DFT results

RaMnO2 [Cmce]
functional: r2SCAN+U
cell volume V (Z = 8): 564.5 Å³

Ti3B2O [C2/m, #12]
functional: SevenNet-0 (machine-learned potential)
cell volume V (Z = 4): 263.5 Å³
volume per atom: 10.98 Å³

brookite TiO2 [Pbca, #61]
functional: PET-MAD-S 1.6 (machine-learned potential)
cell volume V (24 atoms): 257.3 Å³
volume per atom: 10.72 Å³

kotulskite (PdTe)
functional: DFT (PBEsol)
cell volume V: 84.07 Å³
number of atoms in the cell: 4

RhSbTe [P213, #198]
functional: r2SCAN meta-GGA
cell volume V (12 atoms): 268.2 Å³

β-K2SO4-type Ba2SiO4
functional: r2SCAN+rVV10
cell volume V (Z = 4): 440.4 Å³
volume per atom: 15.73 Å³

LiTiIrSi [F-43m, #216]
functional: r2SCAN+D3(BJ)-ATM
cell volume V (Z = 4): 209.2 Å³

NaBaIrH6 [F-43m, #216]
functional: r2SCAN meta-GGA
cell volume V (Z = 4): 472.7 Å³